Q: What does r2SCAN give for orthorhombic MgHg₂Zn₂Te₅ (magnesium mercury zinc telluride) (No. 21)?
A: The unit-cell volume is 1291 Å³, the number of formula units Z is 4 and the volume per atom is 32.29 Å³.

Q: What does PET-OMat-S (machine-learned potential) give for cubic perovskite KMnF3 (Pm-3m)?
A: The unit-cell volume is 77.46 Å³, the number of formula units Z is 1 and the volume per atom is 15.49 Å³.